DFT results

Hf<sub>3</sub>SiN (space group Cmcm, orthorhombic) / r2SCAN / ρ × λ (worst axis): 33.0 ×10⁻¹⁶ Ω m²
Bi<sub>2</sub>PtZr<sub>3</sub>Hf<sub>3</sub> (space group P-62m, hexagonal) / r2SCAN / ρ × λ (worst axis): 88.3 ×10⁻¹⁶ Ω m²
Al<sub>3</sub>Pt<sub>2</sub>Ru (space group P4/mmm, tetragonal) / r2SCAN / ρ × λ (worst axis): 31.8 ×10⁻¹⁶ Ω m²
Mg2Zn (space group P6222) / r2SCAN / ρ × λ (worst axis): 16.3 ×10⁻¹⁶ Ω m²
Al<sub>8</sub>MgCa<sub>3</sub> (space group R3m, rhombohedral) / r2SCAN / ρ × λ (worst axis): 13.0 ×10⁻¹⁶ Ω m²
In<sub>2</sub>Ag<sub>4</sub>Ca (space group R-3m, rhombohedral) / r2SCAN / ρ × λ (worst axis): 17.3 ×10⁻¹⁶ Ω m²
Au<sub>3</sub>PdSr<sub>6</sub> (space group P2<sub>1</sub>/m, monoclinic) / r2SCAN / ρ × λ (worst axis): 37.4 ×10⁻¹⁶ Ω m²
Ga<sub>2</sub>IrRuCa (space group P4/nmm, tetragonal) / r2SCAN / ρ × λ (worst axis): 31.9 ×10⁻¹⁶ Ω m² / spin polarization of the current: 20 %
YB<sub>2</sub>C (space group Pbam, orthorhombic) / r2SCAN / ρ × λ (worst axis): 29.1 ×10⁻¹⁶ Ω m²
PaCeN<sub>2</sub> (space group R-3m, rhombohedral) / r2SCAN / ρ × λ (worst axis): 19.0 ×10⁻¹⁶ Ω m²
RhNb<sub>2</sub>Te<sub>6</sub> (space group C2/m, monoclinic) / r2SCAN+rVV10 / ρ × λ (worst axis): 73.2 ×10⁻¹⁶ Ω m²
CeAmPo6 (space group Amm2) / r2SCAN+rVV10 / ρ × λ (worst axis): 492 ×10⁻¹⁶ Ω m² / spin polarization of the current: -55 %
TaSeS (space group R3m, rhombohedral) / r2SCAN+rVV10 / ρ × λ (worst axis): 596 ×10⁻¹⁶ Ω m² / spin polarization of the current: 9 %
IrMo<sub>3</sub>Ta<sub>6</sub> (space group P2<sub>1</sub>/m, monoclinic) / r2SCAN / ρ × λ (worst axis): 13.8 ×10⁻¹⁶ Ω m²
Al<sub>4</sub>PdRuY<sub>2</sub> (space group Amm2, orthorhombic) / r2SCAN / ρ × λ (worst axis): 20.8 ×10⁻¹⁶ Ω m²
PaAcBa<sub>2</sub>N<sub>4</sub> (space group P2/m, monoclinic) / r2SCAN / ρ × λ (worst axis): 543 ×10⁻¹⁶ Ω m²
TaHf<sub>2</sub>B<sub>6</sub> (space group P6/mmm, hexagonal) / r2SCAN / ρ × λ (worst axis): 10.2 ×10⁻¹⁶ Ω m²
Co<sub>5</sub>Hf<sub>6</sub> (space group Immm, orthorhombic) / r2SCAN / ρ × λ (worst axis): 27.1 ×10⁻¹⁶ Ω m² / spin polarization of the current: 21 %
Ni<sub>8</sub>MnZr<sub>3</sub> (space group R3m, rhombohedral) / r2SCAN / ρ × λ (worst axis): 28.4 ×10⁻¹⁶ Ω m² / spin polarization of the current: 11 %
La12Cu5In (space group Immm) / r2SCAN / ρ × λ (worst axis): 33.2 ×10⁻¹⁶ Ω m² / spin polarization of the current: -2 %
Pd<sub>3</sub>ZrHf (space group C2/m, monoclinic) / r2SCAN / ρ × λ (worst axis): 25.9 ×10⁻¹⁶ Ω m²
IrNiFeW (space group I-4m2, tetragonal) / r2SCAN / ρ × λ (worst axis): 14.9 ×10⁻¹⁶ Ω m² / spin polarization of the current: -44 %
Zn<sub>4</sub>Ba<sub>4</sub>N (space group I4/mmm, tetragonal) / r2SCAN / ρ × λ (worst axis): 17.9 ×10⁻¹⁶ Ω m²
Zr<sub>2</sub>Sc<sub>7</sub> (space group Cmcm, orthorhombic) / r2SCAN / ρ × λ (worst axis): 30.9 ×10⁻¹⁶ Ω m² / spin polarization of the current: -6 %